DFT results

compound & space group & theory & result \\
\hline
Ti₂CBi & No. 166 & r2SCAN meta-GGA & N(E_F) including spin-orbit coupling 0.69 per eV per atom \\
Sr2ZrRh4Sb3 & P-4m2 & r2SCAN meta-GGA & N(E_F) including spin-orbit coupling 0.52 per eV per atom \\
Y₂Ni₄ZnSn₃ & No. 115 & r2SCAN meta-GGA & N(E_F) including spin-orbit coupling 0.64 per eV per atom \\
Sc₂IrPtAl₄ & No. 38 & r2SCAN meta-GGA & N(E_F) including spin-orbit coupling 0.49 per eV per atom; cohesive energy including spin-orbit coupling 5.21 eV/atom \\
Ti2Pt9Zn & P4/mmm & r2SCAN meta-GGA & N(E_F) including spin-orbit coupling 0.58 per eV per atom; cohesive energy including spin-orbit coupling 5.52 eV/atom \\
Pt₂InGa & No. 59 & r2SCAN meta-GGA & N(E_F) including spin-orbit coupling 0.28 per eV per atom \\
Bi2CuIrO8 & Cmmm & r2SCAN+U & N(E_F) including spin-orbit coupling 0.19 per eV per atom \\
Ta₅Mo & No. 10 & r2SCAN meta-GGA & N(E_F) including spin-orbit coupling 1.03 per eV per atom \\
Ti₂FeIr₂CuAl₂ & No. 115 & r2SCAN meta-GGA & N(E_F) including spin-orbit coupling 0.48 per eV per atom; cohesive energy including spin-orbit coupling 5.47 eV/atom \\
YPd₄Sn & No. 12 & r2SCAN meta-GGA & N(E_F) including spin-orbit coupling 0.37 per eV per atom \\
BaPtCuGa & No. 160 & r2SCAN meta-GGA & N(E_F) including spin-orbit coupling 0.52 per eV per atom \\
Sc₁₀Bi₃Te₃ & No. 189 & r2SCAN meta-GGA & N(E_F) including spin-orbit coupling 0.50 per eV per atom \\
Ba₂Pd₃AuIn₄ & No. 115 & r2SCAN meta-GGA & N(E_F) including spin-orbit coupling 0.54 per eV per atom \\
BaAu₂BiSb & No. 11 & r2SCAN+rVV10 & N(E_F) including spin-orbit coupling 0.32 per eV per atom \\
SrAgMnTe₃ & No. 11 & r2SCAN+rVV10 & N(E_F) including spin-orbit coupling 0.50 per eV per atom \\
Sc6Ge2BiTe3 & C2/m & r2SCAN meta-GGA & N(E_F) including spin-orbit coupling 0.27 per eV per atom \\
NiPu2ZrS5 & Cmc21 & r2SCAN meta-GGA & N(E_F) including spin-orbit coupling 0.20 per eV per atom \\
MgHfRhPt & No. 216 & r2SCAN meta-GGA & N(E_F) including spin-orbit coupling 0.58 per eV per atom; cohesive energy including spin-orbit coupling 5.49 eV/atom \\
Ca₁₁SnSb₉ & No. 45 & r2SCAN+rVV10 & N(E_F) including spin-orbit coupling 0.32 per eV per atom \\
Pd2AuTe6 & P-31m & r2SCAN+rVV10 & N(E_F) including spin-orbit coupling 0.58 per eV per atom \\
Au₃GeBi & No. 74 & r2SCAN meta-GGA & N(E_F) including spin-orbit coupling 0.34 per eV per atom \\
Hf₂Co₂PdAl₅ & No. 127 & r2SCAN meta-GGA & N(E_F) including spin-orbit coupling 0.34 per eV per atom \\
LaY₃Bi₄ & No. 65 & r2SCAN+rVV10 & N(E_F) including spin-orbit coupling 0.15 per eV per atom \\
TaCrP & No. 62 & r2SCAN meta-GGA & N(E_F) including spin-orbit coupling 0.38 per eV per atom; cohesive energy including spin-orbit coupling 5.48 eV/atom \\
FrV₅Te₈ & No. 12 & r2SCAN+rVV10 & N(E_F) including spin-orbit coupling 0.34 per eV per atom \\
Ba₂SrSnN & No. 123 & r2SCAN+rVV10 & N(E_F) including spin-orbit coupling 0.61 per eV per atom \\
YPt6Ga4 & P-6m2 & r2SCAN meta-GGA & N(E_F) including spin-orbit coupling 0.41 per eV per atom \\
HgNiO & No. 65 & r2SCAN meta-GGA & N(E_F) including spin-orbit coupling 0.36 per eV per atom \\
SbAs₂P & No. 160 & r2SCAN+rVV10 & N(E_F) including spin-orbit coupling 0.09 per eV per atom \\
HfCoAl2 & Cmcm & r2SCAN meta-GGA & N(E_F) including spin-orbit coupling 0.45 per eV per atom; cohesive energy including spin-orbit coupling 4.97 eV/atom \\
SrMgAu & No. 62 & r2SCAN meta-GGA & N(E_F) including spin-orbit coupling 0.60 per eV per atom \\
La₂RuAuN & No. 123 & r2SCAN meta-GGA & N(E_F) including spin-orbit coupling 0.42 per eV per atom \\